DFT (r2SCAN) gives NiGe2 (space group Cmce) a states at the Fermi level per eV per atom of its element (Ni 3d) of 0.43, a states at the Fermi level per eV per atom of its element (Ge 4s) of 0.099 and a states at the Fermi level per eV per atom of its element (Ge 4p) of 0.21. r²SCAN+rVV10 gives Tl3Ca2CeSe6 (space group C2/m) a wavelength (dip in reflectance) of 480 nm and a reflectance (dip in reflectance) of 19 %. DFT (r2SCAN) predicts that CaScAu2 (space group P4/mmm) has a formation energy of -0.8 eV per atom. r²SCAN with HSE06 band edges predicts that Ga vacancy in GaAlF6 (space group R-3) (in the growth that favours it most) has a formation energy with Fermi level in mid gap of 3.80 eV. DFT (r2SCAN) predicts that Al2Si2O7 (space group C2/c) has a percent change of axes for 1 percent of volume (a) of 0.60, a percent change of axes for 1 percent of volume (b) of 0.20 and a percent change of axes for 1 percent of volume (c) of 0.23. r²SCAN+rVV10 gives amorphous Si55Y36Mg9 oxide (remark: a learned potential made the glass; this method failed its lab check; its conductivities tend to be low) a Allen-Feldman thermal conductivity at 300 K of 0.764 W/(m K) and a thermal diffusivity at 300 K of 0.361 mm²/s. MS-PBEl gives ordered ZrSi0.5Ge0.5 (space group Pmc2_1) (1 + 1 superlattice) (remark: doubtful: it includes the strain energy of another functional's geometry) a formation energy of -0.9 eV per atom. DFT (PBEsol) predicts that MgCd2ZnS4 (space group P3m1) (remark: without LO-TO splitting) has a highest zone-center phonon frequency of 367 cm⁻¹. DFT (r2SCAN) gives Ca2BN2Cl (space group Pnma) a mean on site force constant (Ca) of 117 N/m, a mean on site force constant (B) of 583 N/m, a mean on site force constant (N) of 362 N/m and a mean on site force constant (Cl) of 55 N/m. r²SCAN with HSE06 band edges predicts that a Hf monovacancy in HfSnO4 (space group Cmmm) has a zero phonon line (electron capture at charge -3) of 1.92 eV, a relaxation energy (electron capture at charge -3) of 1.05 eV, a mean phonon energy (electron capture at charge -3) of 64 meV, a lower bound on the Huang Rhys factor (electron capture at charge -3) of 16.4, a classical barrier to nonradiative capture (electron capture at charge -3) of 0.18 eV and an emission peak if radiative (electron capture at charge -3) of 0.88 eV. DFT (r2SCAN) gives Fe2Pd8Cu (space group C2/m) a mean Bader charge (Fe) of 0.82 e, a mean Bader charge (Pd) of -0.24 e and a mean Bader charge (Cu) of 0.27 e. r²SCAN + spin-orbit coupling gives C14H11N3S (space group C2) a r2SCAN gap with the coupling of 2.52 eV. r²SCAN+rVV10 shifted to the HSE06 gap gives Tl2S (space group P31m) a refractive index at long wavelengths of 3.43, an electronic permittivity of 11.8, a refractive index at 589 nm of 4.46, a birefringence at long wavelengths of 0.132, a birefringence at 589 nm of 0.834 and an onset of direct absorption at 1 per μm of 1.60 eV. r²SCAN+rVV10 with HSE06 band edges predicts that a Se antisite on the Te site in SbAsTeSe2 (space group R3m) (in the growth that favours it most) has a formation energy with Fermi level in mid gap of 0.24 eV. r²SCAN with HSE06 band edges predicts that O vacancy in RbLuO2 (space group R-3m) (in the growth that favours it most) (remark: further charges may be stable) has a formation energy with Fermi level in mid gap of 1.38 eV. DFT (PBEsol) predicts that HfW2C2 (space group R-3m) (remark: without LO-TO splitting) has a highest zone-center phonon frequency of 666 cm⁻¹.